Computed values

orthorhombic Y<sub>3</sub>Pd in Pnma, No. 62 | r2SCAN | volume of the unit cell (Z = 4) 452.0 Å³
tetragonal NiAg<sub>8</sub> in I4/mmm, No. 139 | EAM (force field) | unit cell volume (18 atoms) 297.9 Å³
monoclinic Y<sub>2</sub>MgTe<sub>2</sub>Br<sub>4</sub> in C2/m, No. 12 | r2SCAN | unit cell volume 614.5 Å³ | number of atoms in the cell 18
tetragonal CaPd<sub>2</sub>PtB in P4mm, No. 99 | r2SCAN | unit-cell volume 78.30 Å³ | number of atoms in the cell 5 | volume per atom 15.66 Å³
tetragonal TiVCN in P4mm, No. 99 | HSEsol+SOC | unit cell volume 71.42 Å³ | number of formula units Z 2
cubic NiFe in Pm-3m, No. 221 | LDA | cell volume (2 atoms) 21.28 Å³
cubic Laves phase HfMo<sub>2</sub> | optB86b-vdW | volume of the unit cell 425.8 Å³ | number of atoms in the cell 24
cubic Li<sub>2</sub>AgSn in Fm-3m, No. 225 | rVV10 | volume of the conventional unit cell (Z = 4) 284.0 Å³
Li₃Dy₂ErSe₆ in C2/m | r2SCAN | conventional cell volume 550.3 Å³ | number of formula units Z 2
cubic CsAlTiO<sub>4</sub> in F-43m, No. 216 | PBE | cell volume 568.7 Å³ | number of atoms in the cell 28 | volume per atom 20.31 Å³
orthorhombic Na<sub>2</sub>CdCl<sub>4</sub> in Cmmm, No. 65 | r2SCAN | unit cell volume 350.0 Å³ | number of formula units Z 2
triclinic C<sub>16</sub>H<sub>11</sub>ITe in P1, No. 1 | r2SCAN+D4 | unit cell volume (29 atoms) 352.0 Å³
monoclinic CdUO<sub>2</sub>(TeO<sub>3</sub>)<sub>2</sub> in C2/m, No. 12 | r2SCAN+rVV10 | cell volume (Z = 2) 367.2 Å³ | volume per atom 15.30 Å³
tetragonal CsRbCd<sub>2</sub>P<sub>2</sub> in P4mm, No. 99 | PET-MAD-S 1.6 (machine-learned potential) | cell volume V 172.9 Å³ | number of atoms in the cell 6
rhombohedral CaBiO<sub>3</sub> in R3, No. 146 | r2SCAN | volume of the unit cell (hexagonal axes) 448.2 Å³ | number of atoms in the cell 30
monoclinic NiPdZn<sub>4</sub> in C2/m, No. 12 | r2SCAN | volume of the conventional unit cell 157.4 Å³ | number of atoms in the cell 12
trigonal Ge<sub>3</sub>C in P3m1, No. 156 | vdW-DF-C09 | volume of the conventional unit cell (4 atoms) 70.34 Å³ | volume per atom 17.58 Å³
monoclinic ZrSnS<sub>4</sub> in P2/m, No. 10 | PET-OMat-S+D3(BJ) (machine-learned potential) | volume of the unit cell (6 atoms) 133.8 Å³
trigonal MoSTe in P-3m1, No. 164 | LDA | unit cell volume 123.8 Å³ | number of formula units Z 2
orthorhombic Na<sub>2</sub>SiO<sub>3</sub> in Cmc2<sub>1</sub>, No. 36 | HSE06 | unit cell volume 308.9 Å³ | number of atoms in the cell 24
tetragonal Rb<sub>4</sub>NbO<sub>4</sub> in I-4, No. 82 | r2SCAN+rVV10 | cell volume 529.4 Å³ | number of atoms in the cell 18 | volume per atom 29.41 Å³
cubic InCr<sub>5</sub>Se<sub>8</sub> in F-43m, No. 216 | r2SCAN | cell volume 1242 Å³ | number of formula units Z 4
monoclinic AgHg<sub>2</sub>InSe<sub>3</sub>S in Cm, No. 8 | PET-OMat-S+D3(BJ) (machine-learned potential) | cell volume (16 atoms) 442.4 Å³ | volume per atom 27.65 Å³
KThPt2 in Pmmn | r2SCAN+rVV10 | volume of the conventional unit cell (8 atoms) 209.9 Å³